Computed values

Nb4WSi3 (I4/mcm, No. 140) | r2SCAN meta-GGA | formation energy per atom -0.63 eV/atom
PrB2C2 (P4/mbm, No. 127) | r2SCAN meta-GGA | formation energy per atom -0.48 eV/atom
CuSc3SiS7 (P63, No. 173) | r2SCAN meta-GGA | formation energy per atom -1.52 eV/atom
YCF (C2/m, No. 12) | r2SCAN+rVV10 | formation energy per atom -2.17 eV/atom
half-Heusler LiCdN | r2SCAN+D3(BJ) | formation energy per atom -0.08 eV/atom
RbFePdF6 (I-4, No. 82) | r2SCAN+U | formation energy per atom -2.29 eV/atom
KCdTl (Imma) | r2SCAN meta-GGA | formation energy per atom -0.11 eV/atom
Lu2PBr (R-3m) | r2SCAN meta-GGA | formation energy per atom -1.46 eV/atom
ordered Mg0.8Zn0.2O (I4/m, No. 87) | r2SCAN meta-GGA | formation energy per atom -2.69 eV/atom
Li11Ge2Si2 (C2/m) | r2SCAN+rVV10 | formation energy per atom -0.25 eV/atom
ScZr2MoAg2 (P4/mmm, No. 123) | r2SCAN meta-GGA | formation energy per atom -0.14 eV/atom
B4PN3 (Cm, No. 8) | PET-OMAD-S (machine-learned potential) | formation energy per atom -0.67 eV/atom
BaCaSi (Pnma, No. 62) | DFT (PBE) | formation energy per atom -0.43 eV/atom
EuNi2P4 (Fddd, No. 70) | r2SCAN+rVV10 | formation energy per atom -0.78 eV/atom
CsSrI3 (Pm-3m) | r2SCAN meta-GGA | formation energy per atom -1.88 eV/atom
Cu2Mn2GeS5 (C2) | r2SCAN meta-GGA | formation energy per atom -0.68 eV/atom